Simulation summary

compound	space group	system	theory	result
α-NbPt₃(010) surface	-	terminated by a half layer of Pt over NbPt	r2SCAN	surface relaxation Δz of the outer Pt atoms (relative to the slab center, outward positive) -0.19 Å
Hg₄TeSe₂S(101) surface	I4̄2m	terminated by a half layer of Te over Hg	r2SCAN+rVV10	surface relaxation Δz of the outer Te atoms (relative to the slab center, outward positive) 0.00 Å
Ti3P	P42/n	(110) surface, ending in 2 Ti over TiP	r2SCAN	surface relaxation Δz of the outer Ti atoms (relative to the slab center, outward positive) -0.19 Å
RuIrO₄(110) surface	I4₁md	terminated by 2 O over RuIr	r2SCAN	surface relaxation Δz of the outer O atoms (relative to the slab center, outward positive) 0.06 Å
TlCuSe	P4/nmm	(100) surface, ending in half a plane of TlCuSe over TlCuSe	r2SCAN+rVV10	surface relaxation Δz of the outer Cu atoms (relative to the slab center, outward positive) -0.72 Å; surface relaxation Δz of the outer Se atoms (relative to the slab center, outward positive) 0.05 Å; surface relaxation Δz of the outer Tl atoms (relative to the slab center, outward positive) 0.49 Å
C₂₀H₃₂CdN₄O₆S₂(101) surface	P1̄	terminated by O (out of OH₂S) over H, H (out of CH₃), CH₂ (out of CH₃), H₂S (out of OH₂S) and N	r2SCAN+rVV10	surface relaxation Δz of the outer O atoms (relative to the slab center, outward positive) 0.00 Å
barium cuprate (BaCuO₂)	Cmcm	(111)-oriented surface, terminated by a half layer of Cu over O	r2SCAN	surface relaxation Δz of the outer Cu atoms (relative to the slab center, outward positive) -0.25 Å